{"formula": "Lu3Ru9Ga2B4", "sg": "P6/mmm", "xc": "r²SCAN", "unit-cell volume (18 atoms) [Å³]": 255.1}